1. Mg4SnC2Sb (P-6m2): r2SCAN meta-GGA density of states within about 0.2 eV of the Fermi level 0.672 states/eV per atom
2. Ca2Rh3As (R-3m), +1% biaxial strain in the (0001) plane: mBEEF density of states within about 0.2 eV of the Fermi level 0.485 states/eV per atom, energy relative to the unstrained cell 2.009 meV/atom, mean in-plane stress, positive in tension 2.067 GPa